Simulation summary

According to r2SCAN, yttrium iridium silver carbide (Y2IrAgC) (P4/mmm, no. 123) (remark: metallic, and in good metals electrons carry most of the heat) has a bulk over shear modulus of 1.96, a longitudinal sound speed of 4.96 km/s, a transverse sound speed of 2.74 km/s, a mean sound speed of 3.05 km/s, a Debye temperature of 338 K and a minimum lattice thermal conductivity of 0.81 W/(m K).
According to r2SCAN, Fe2S3Te (Pm, no. 6) (remark: metallic, and in good metals electrons carry most of the heat) has a bulk over shear modulus of 1.66, a longitudinal sound speed of 4.66 km/s, a transverse sound speed of 2.69 km/s, a mean sound speed of 2.99 km/s, a Debye temperature of 333 K and a minimum lattice thermal conductivity of 0.78 W/(m K).
According to r2SCAN, manganese silicide (MnSi2) (I4/mmm, no. 139) (remark: metallic, and in good metals electrons carry most of the heat) has a bulk over shear modulus of 1.25, a longitudinal sound speed of 8.27 km/s, a transverse sound speed of 5.14 km/s, a mean sound speed of 5.67 km/s, a Debye temperature of 745 K and a minimum lattice thermal conductivity of 2.0 W/(m K).
According to r2SCAN, the Ba-Sr-Au compound BaSr3Au4 (Im-3m, no. 229) (remark: metallic, and in good metals electrons carry most of the heat) has a bulk over shear modulus of 2.29, a longitudinal sound speed of 2.77 km/s, a transverse sound speed of 1.45 km/s, a mean sound speed of 1.62 km/s, a Debye temperature of 158 K and a minimum lattice thermal conductivity of 0.34 W/(m K).
According to r2SCAN+U, MnO9S3 (Cc, no. 9) has a bulk over shear modulus of 2.15, a longitudinal sound speed of 3.33 km/s, a transverse sound speed of 1.79 km/s, a mean sound speed of 1.99 km/s, a Debye temperature of 243 K and a minimum lattice thermal conductivity of 0.64 W/(m K).
At the r2SCAN+rVV10 level, Ba2Ag2AsP (P-6m2) shows a bulk over shear modulus of 1.57, a longitudinal sound speed of 4.08 km/s, a transverse sound speed of 2.39 km/s, a mean sound speed of 2.65 km/s, a Debye temperature of 265 K and a minimum lattice thermal conductivity of 0.55 W/(m K).
According to r2SCAN, barium palladium germanide (BaPd6Ge4) (P-6m2, no. 187) (remark: metallic, and in good metals electrons carry most of the heat) has a bulk over shear modulus of 3.45, a longitudinal sound speed of 4.37 km/s, a transverse sound speed of 2.00 km/s, a mean sound speed of 2.25 km/s, a Debye temperature of 259 K and a minimum lattice thermal conductivity of 0.70 W/(m K).
According to r2SCAN, the Rh-Au-In compound Rh6AuIn5 (Cmmm, no. 65) (remark: metallic, and in good metals electrons carry most of the heat) has a bulk over shear modulus of 2.55, a longitudinal sound speed of 4.76 km/s, a transverse sound speed of 2.42 km/s, a mean sound speed of 2.71 km/s, a Debye temperature of 318 K and a minimum lattice thermal conductivity of 0.83 W/(m K).
At the r2SCAN+rVV10 level, PS2ScSe2 (P-1, no. 2) shows a bulk over shear modulus of 1.54, a longitudinal sound speed of 3.39 km/s, a transverse sound speed of 2.00 km/s, a mean sound speed of 2.21 km/s, a Debye temperature of 228 K and a minimum lattice thermal conductivity of 0.49 W/(m K).
At the r2SCAN level, MnGe (P63/mmc) (remark: metallic, and in good metals electrons carry most of the heat) shows a bulk over shear modulus of 2.22, a longitudinal sound speed of 4.79 km/s, a transverse sound speed of 2.54 km/s, a mean sound speed of 2.84 km/s, a Debye temperature of 334 K and a minimum lattice thermal conductivity of 0.86 W/(m K).
At the r2SCAN level, MgZnTi2O6 (R3) shows a bulk over shear modulus of 2.30, a longitudinal sound speed of 8.03 km/s, a transverse sound speed of 4.21 km/s, a mean sound speed of 4.71 km/s, a Debye temperature of 645 K and a minimum lattice thermal conductivity of 1.9 W/(m K).
According to r2SCAN+rVV10, AsCu2Te4 (P-42m, no. 111) (remark: metallic, and in good metals electrons carry most of the heat) has a bulk over shear modulus of 3.01, a longitudinal sound speed of 3.19 km/s, a transverse sound speed of 1.53 km/s, a mean sound speed of 1.72 km/s, a Debye temperature of 169 K and a minimum lattice thermal conductivity of 0.38 W/(m K).
At the r2SCAN+rVV10 level, the Ba-Pd-Bi compound BaPd2Bi (Pmmn, no. 59) (remark: metallic, and in good metals electrons carry most of the heat) shows a bulk over shear modulus of 3.14, a longitudinal sound speed of 2.81 km/s, a transverse sound speed of 1.33 km/s, a mean sound speed of 1.49 km/s, a Debye temperature of 150 K and a minimum lattice thermal conductivity of 0.34 W/(m K).
According to r2SCAN, TiRhZn (Cmcm) (remark: metallic, and in good metals electrons carry most of the heat) has a bulk over shear modulus of 2.56, a longitudinal sound speed of 5.63 km/s, a transverse sound speed of 2.85 km/s, a mean sound speed of 3.20 km/s, a Debye temperature of 388 K and a minimum lattice thermal conductivity of 1.0 W/(m K).
According to r2SCAN, As2C2Ta3V (P3m1, no. 156) (remark: metallic, and in good metals electrons carry most of the heat) has a bulk over shear modulus of 1.66, a longitudinal sound speed of 5.88 km/s, a transverse sound speed of 3.40 km/s, a mean sound speed of 3.78 km/s, a Debye temperature of 471 K and a minimum lattice thermal conductivity of 1.2 W/(m K).
According to r2SCAN+rVV10, MnPSe3 (C2/m, no. 12) has a bulk over shear modulus of 1.74, a longitudinal sound speed of 3.38 km/s, a transverse sound speed of 1.93 km/s, a mean sound speed of 2.14 km/s, a Debye temperature of 222 K and a minimum lattice thermal conductivity of 0.49 W/(m K).
According to r2SCAN, the Ca-Ni-Pt compound Ca3Ni8Pt (R-3m, no. 166) (remark: metallic, and in good metals electrons carry most of the heat) has a bulk over shear modulus of 2.22, a longitudinal sound speed of 5.14 km/s, a transverse sound speed of 2.73 km/s, a mean sound speed of 3.05 km/s, a Debye temperature of 371 K and a minimum lattice thermal conductivity of 0.99 W/(m K).
At the r2SCAN level, scandium gallium oxide (Sc3GaO6) (R-3, no. 148) shows a bulk over shear modulus of 2.21, a longitudinal sound speed of 8.32 km/s, a transverse sound speed of 4.42 km/s, a mean sound speed of 4.94 km/s, a Debye temperature of 654 K and a minimum lattice thermal conductivity of 1.9 W/(m K).
According to r2SCAN, the Y-Co-Rh compound Y5CoRh4 (P4/mmm, no. 123) (remark: metallic, and in good metals electrons carry most of the heat) has a bulk over shear modulus of 2.57, a longitudinal sound speed of 4.59 km/s, a transverse sound speed of 2.32 km/s, a mean sound speed of 2.60 km/s, a Debye temperature of 286 K and a minimum lattice thermal conductivity of 0.70 W/(m K).
At the r2SCAN level, lanthanum rhodium gallium phosphide (LaRh2GaP) (P4/nmm, no. 129) (remark: metallic, and in good metals electrons carry most of the heat) shows a bulk over shear modulus of 3.06, a longitudinal sound speed of 5.03 km/s, a transverse sound speed of 2.40 km/s, a mean sound speed of 2.70 km/s, a Debye temperature of 309 K and a minimum lattice thermal conductivity of 0.81 W/(m K).
At the r2SCAN level, cubic O3SrTa (remark: metallic, and in good metals electrons carry most of the heat) shows a bulk over shear modulus of 2.27, a longitudinal sound speed of 6.30 km/s, a transverse sound speed of 3.32 km/s, a mean sound speed of 3.71 km/s, a Debye temperature of 468 K and a minimum lattice thermal conductivity of 1.3 W/(m K).
At the r2SCAN level, qatranaite (CaZn2(OH)6·2H2O) shows a bulk over shear modulus of 2.13, a longitudinal sound speed of 4.71 km/s, a transverse sound speed of 2.53 km/s, a mean sound speed of 2.82 km/s, a Debye temperature of 401 K and a minimum lattice thermal conductivity of 1.2 W/(m K).
According to r2SCAN, As2C2Hf3V (P3m1, no. 156) (remark: metallic, and in good metals electrons carry most of the heat) has a bulk over shear modulus of 1.52, a longitudinal sound speed of 5.46 km/s, a transverse sound speed of 3.23 km/s, a mean sound speed of 3.58 km/s, a Debye temperature of 434 K and a minimum lattice thermal conductivity of 1.1 W/(m K).
According to r2SCAN, zirconium zinc aluminum nitride (Zr4ZnAlN2) (P-6m2, no. 187) (remark: metallic, and in good metals electrons carry most of the heat) has a bulk over shear modulus of 1.55, a longitudinal sound speed of 6.60 km/s, a transverse sound speed of 3.89 km/s, a mean sound speed of 4.31 km/s, a Debye temperature of 506 K and a minimum lattice thermal conductivity of 1.2 W/(m K).